formula  space group  method  result
Y7Co6Al7  P4/mbm  r²SCAN  volume magnetization μ_0M 0.046 T; spin polarisation P(E_F) -6 %
La4RuSb  P2_1/m  r²SCAN  volume magnetization μ_0M 0.030 T; spin polarisation P(E_F) 3 %
CuZrTiS4  Imma  r²SCAN  volume magnetization μ_0M 0.063 T; spin polarisation P(E_F) 57 %
CaMn3(P2O7)2  P2_1/c  r2SCAN+U  volume magnetization μ_0M 0.22 T
Sc2CoCu  P4/mmm  r²SCAN  volume magnetization μ_0M 0.12 T; spin polarisation P(E_F) 4 %
Ba8Au2P  C2/m  r²SCAN  volume magnetization μ_0M 0.021 T; spin polarisation P(E_F) 17 %
Ba3Y2OsO9  P-3m1  r²SCAN  volume magnetization μ_0M 0.10 T; spin polarisation P(E_F) 100 %
Co4AlS8  F-43m  r²SCAN  volume magnetization μ_0M 0.054 T; spin polarisation P(E_F) -66 %
VFe2Pt8  C2/m  r²SCAN  volume magnetization μ_0M 0.48 T; spin polarisation P(E_F) -22 %
Sc3MgZn  Cmcm  r²SCAN  volume magnetization μ_0M 0.13 T; spin polarisation P(E_F) -32 %
Y2Sc  Cm  r²SCAN  volume magnetization μ_0M 0.26 T; spin polarisation P(E_F) -3 %
CuAmBr6  C2/m  r2SCAN+U+rVV10  volume magnetization μ_0M 0.19 T; spin polarisation P(E_F) 100 %
Cs2PuBr4F2  C2/m  r2SCAN+rVV10  volume magnetization μ_0M 0.16 T
TlSrPuBr6  P-31c  r2SCAN+U  volume magnetization μ_0M 0.16 T
TiCo4Pt  F-43m  r²SCAN  volume magnetization μ_0M 1.01 T; spin polarisation P(E_F) -58 %